Computed values

scheelite WCaO₄ by PET-OMAD-S (machine-learned potential) => wavenumber of the lowest-lying optical phonon at the Brillouin zone centre (negative if imaginary) 70.75 cm^-1, linear CTE α_avg (300 K) 9.964 10⁻⁶/K, Grüneisen parameter at room temperature 0.985, C_P(T = 300 K) 114.96 J/(mol K), entropy at 298.15 K 131.52 J/(mol K) [observed: linear thermal expansion coefficient = 14.1 10⁻⁶/K (scheelite, polycrystal, 298 to 1123 K, dilatometry), Grüneisen parameter = 1.177 (tetragonal, 293 K, Hill average of measured adiabatic single-crystal elastic constants), heat capacity = 116 J/(mol K) (scheelite, 292 to 323 K), standard entropy = 126.4 J/(mol K) (scheelite, 298.15 K)]